We ran DFT (r2SCAN) on gamma-WAg2O4 and found that its highest nuclear quadrupole resonance frequency of oxygen is 0.454 MHz.

When TlFr2SbBr6 (space group Fm-3m) is calculated with r2SCAN+rVV10, the highest nuclear quadrupole resonance frequency of bromine is 95.6 MHz.

We ran r2SCAN+U on ReMnBa2O6 (space group Fm-3m) and found that its highest nuclear quadrupole resonance frequency of oxygen is 0.621 MHz.